HgBa2CuO4 [P4/mmm]; PBEsol; volume of the conventional unit cell (8 atoms): 143.0 Å³
trigonal Zr2N2Te [P-3m1, trigonal]; HSE06; volume of the conventional unit cell: 82.65 Å³; number of formula units Z: 1
tetragonal BaCuGa [P4/nmm, tetragonal]; r2SCAN (remark: doubtful: it relaxed to a cell whose proportions differ from the given one's by over 8%); volume of the conventional unit cell: 177.2 Å³; number of atoms in the cell: 6
cubic Na8TiP4 [Fd-3m, cubic]; r2SCAN; volume of the conventional unit cell: 2400 Å³; number of atoms in the cell: 104; volume per atom: 23.08 Å³